Calculated properties

tetragonal Zn5CuPd2 (I4/mmm, #139) by MACE-MPA-0 (machine-learned potential) (remark: without LO-TO splitting) => highest-frequency Γ mode without LO–TO splitting 204 cm-1
cubic InRhNbLi (F-43m, #216) by PET-OMat-S (machine-learned potential) => longitudinal wave velocity of the polycrystalline aggregate 5.128 km/s, speed of sound (shear waves, polycrystal) 2.755 km/s, θD from elastic constants 363.1 K
LaAu2ZnGe (I-4m2) by DFT-r2SCAN => maximum ρλ over the transport axes 24.5 ×10⁻¹⁶ Ω m²
monoclinic Zn2CdTe3 (Cc, #9), Te antisite on the Cd site by DD-RSH-CAM => double acceptor level (-1/-2) above Ev 1.71 eV, double acceptor level (-1/-2) below Ec 0.74 eV
tetragonal BeCu2GeTe4 (I-4, #82) by HSE06 with spin–orbit coupling => Seebeck coefficient S of the undoped material at 300 K -148 uV/K, Seebeck coefficient S of the undoped material at 600 K -79 uV/K, Seebeck coefficient S of the undoped material at 900 K -30 uV/K
O3-VLiO2 by r2SCAN+U => calculated bandgap energy 1.0 eV
orthorhombic Pd2YLa (Amm2, #38) by DFT-r2SCAN => Fermi-level density of states 0.62 per eV per atom
hexagonal Ti3Mg2O8 (P63mc, #186), valence-band holes by HSE06 with spin–orbit coupling => S (300 K, doping 1e+18 cm⁻³) 808 uV/K, S (300 K, doping 1e+19 cm⁻³) 609 uV/K, S (300 K, doping 1e+20 cm⁻³) 412 uV/K, S (300 K, doping 1e+21 cm⁻³) 218 uV/K
orthorhombic MgCa4Si2N6 (Fddd, #70) by DFT-r2SCAN => E(VB) − E(VB−1) 0.06 eV
monoclinic FeZr2P2 (C2/m, #12) by DFT-r2SCAN => Zr 4d contribution to N(EF) in states per eV per Zr atom 0.23, Fe 3d contribution to N(EF) in states per eV per Fe atom 0.37, P 3p contribution to N(EF) in states per eV per P atom 0.056
tetragonal RuDyAsO (P4/nmm, #129) by DFT-r2SCAN => plasma frequency ωp 2.83 eV, RMS Fermi velocity 4.63 ×10⁵ m/s, bulk resistivity × electron mean free path 29.4 ×10⁻¹⁶ Ω m², minimum plasma frequency 0.42 eV, plasma frequency along the direction where it is highest 3.45 eV, ρλ along the most favorable axis 19.8 ×10⁻¹⁶ Ω m²
tetragonal IrCoTi8 (P4/m, #83), m/n superlattice, m = 1, n = 1 by MACE-MPA-0 (machine-learned potential) => formation energy -0.3 eV/atom
trigonal GaIn5As3P3 (P3m1, #156) by DFT-r2SCAN => volumetric mass density 5.087 g/cm³, average nearest-neighbor distance 2.545 Å, a-axis length 4.197 Å, c-axis lattice parameter 20.57 Å, average distance from the P site to its 4 nearest neighbors 2.563 Å
tetragonal AuRbC2 (P4/mmm, #123) by DFT-HSE06 => calculated smallest valence-to-conduction band separation at the same k-point 3.09 eV, calculated band gap including spin-orbit coupling 2.60 eV, calculated direct gap Eg,dir with spin-orbit coupling included 2.72 eV
HfNbIr2 (P4/mmm) by DFT-r2SCAN => 11 component of the elastic stiffness tensor in Voigt notation 398 GPa, 12 component of the elastic stiffness tensor in Voigt notation 120 GPa, 13 component of the elastic stiffness tensor in Voigt notation 198 GPa, 33 component of the elastic stiffness tensor in Voigt notation 405 GPa, 44 component of the elastic stiffness tensor in Voigt notation 88.0 GPa, 66 component of the elastic stiffness tensor in Voigt notation 51.5 GPa
triclinic Mn6MgSr8O20 (P1, #1) by r2SCAN+U shifted to the HSE06 gap => E_onset (direct absorption, α = 1/μm) 2.84 eV, calculated excess of the optical onset over the energy gap 0.02 eV, E_onset (direct absorption, α = 10/μm) 3.52 eV, α_direct at λ = 589 nm 0.00 per μm, ideal PCE at 0.5 μm absorber thickness (direct transitions only) 5.2 %
orthorhombic Ni2Sr3BaH8 (Amm2, #38) by DFT-r2SCAN => calculated bandgap energy 0.3 eV
TiW3P4 (Pm) by DFT-r2SCAN => real relative permittivity (n² − k²) at 633 nm 3.3, absorptive part ε2 of the complex permittivity for 633 nm light 24
Y2CoGa8 (P4/mmm) by DFT-r2SCAN => Y root mean square displacement (1D RMSD) at 0 K 0.036 Å, Co root mean square displacement (1D RMSD) at 0 K 0.040 Å, Ga root mean square displacement (1D RMSD) at 0 K 0.047 Å
rhombohedral Sn23Rh36Os (R3, #146) by DFT-r2SCAN => volumetric mass density 10.34 g/cm³, energy above the lowest-energy combination of other phases 108 meV per atom, cohesive energy per atom 4.95 eV/atom, N(EF) 0.33 per eV per atom
monoclinic Ca2TeO5 (C2/c, #15) by DFT-r2SCAN => 46 component of the elastic stiffness tensor in Voigt notation -11.0 GPa
rhombohedral InLuC3N6 (R3, #146) by r2SCAN+SOC => formation energy -0.4 eV/atom
monoclinic lithium zinc orthogermanate (Li2ZnGeO4) (Pc, #7) by DFT-r2SCAN => ion-clamped dielectric constant 3.09, lattice contribution to the permittivity ε_latt 3.51, optical refractive index 1.76, optical birefringence 0.030, normal-incidence reflectance below the band gap 0.076, electronic contribution to the polarizability 8.46 Å³ per formula unit
gallium(III) nitride (GaN), complex formed by Fe on the Ga site and a F interstitial defect by DFT-HSE06 (remark: Fe_Ga–F_i can rearrange into a lower defect) => acceptor ionization energy (0/-1) 0.93 eV, acceptor level (0/-1) below Ec 2.27 eV